Calculated properties

| compound | symmetry | case | theory | remark | result |
|---|---|---|---|---|---|
| spinel Rh<sub>2</sub>MgO<sub>4</sub> | Fd-3m | (111) slab, terminated by half a plane of Rh over Mg, from the bulk band edges | hybrid DFT (HSE06) | - | E<sub>vac</sub> − E<sub>VBM</sub> 4.43 eV |
| La<sub>3</sub>AsO | Pm-3m | - | r2SCAN+rVV10 | - | mean atomic volume 23.7 Å3/atom |
| CaSrSiO<sub>4</sub> | P2<sub>1</sub>/m | - | DFT (r2SCAN) | - | average Bader charge of Sr 1.66 e; average Bader charge of Ca 1.59 e; average Bader charge of Si 3.28 e; average Bader charge of O -1.63 e |
| KPrS<sub>2</sub>(10-14) (R-3m) with a LiF(100) (Fm-3m) overlayer | - | - | r2SCAN+rVV10 with HSE06 band edges | 4f levels left out | valence band offset ΔE<sub>v</sub> (positive if lower in KPrS<sub>2</sub>) -4.53 eV; conduction band offset ΔE<sub>c</sub> (positive if lower in KPrS<sub>2</sub>) 4.24 eV |
| BiBa<sub>4</sub>PO | I4mm | - | HSE06 with spin–orbit coupling | - | conductivity-to-relaxation-time ratio (undoped, a direction, 600 K) 0.0049 ×10¹⁸ per Ω m s; conductivity-to-relaxation-time ratio (undoped, a direction, 900 K) 0.081 ×10¹⁸ per Ω m s; relaxation-time-normalized electrical conductivity of the undoped crystal parallel to the c axis at 600 K 0.00075 ×10¹⁸ per Ω m s; relaxation-time-normalized electrical conductivity of the undoped crystal parallel to the c axis at 900 K 0.011 ×10¹⁸ per Ω m s |
| NdTeCl | P4/nmm | - | r2SCAN+rVV10 | - | valence-band hole effective mass within the ab plane 0.30 m0; hole effective mass along [001] 2.4 m0 |
| TcPaPO | P4/nmm | - | DFT (r2SCAN) | - | Im ε<sub>inter</sub> at ħω = 0.5 eV 25; Im ε<sub>inter</sub> at ħω = 0.75 eV 35; Im ε<sub>inter</sub> at ħω = 1 eV 33; Im ε<sub>inter</sub> at ħω = 1.25 eV 31; Im ε<sub>inter</sub> at ħω = 1.5 eV 25; Im ε<sub>inter</sub> at ħω = 2 eV 17 |
| CuCaSb | P6<sub>3</sub>/mmc | - | DFT (r2SCAN) | - | shear modulus G 39 GPa; modulus of elasticity in tension 96 GPa |
| NiTlCs<sub>2</sub>OF<sub>5</sub> | I4mm | - | r2SCAN+U shifted to the HSE06 gap | - | photon energy at which the direct absorption coefficient reaches 1 μm⁻¹ 3.08 eV; calculated absorption onset relative to the band gap 0.13 eV; photon energy at which the direct absorption coefficient reaches 10 μm⁻¹ 4.86 eV; direct contribution to the absorption coefficient at 589 nm 0.00 per μm; ideal solar cell efficiency η (thickness L = 0.5 μm, direct absorption) 3.6 % |
| Zr<sub>6</sub>C<sub>3</sub>N | C2 | - | DFT (LDA) | doubtful: it includes the strain energy of another functional's geometry | energy of mixing ΔE<sub>mix</sub> (reference states: Zr<sub>3</sub>N<sub>2</sub> and Zr<sub>3</sub>C<sub>2</sub>, both in space group Immm) -13.66 meV per atom |
| Lu<sub>5</sub>As<sub>2</sub>O<sub>10</sub>Cl | C2/m | - | DFT (r2SCAN) | - | average electron effective mass 1.70 m0 |
| PtIr<sub>3</sub>Ge<sub>6</sub> | R3 | - | DFT (r2SCAN) | - | Fermi-level density of states g(E<sub>F</sub>) in the presence of SOC 0.48 per eV per atom |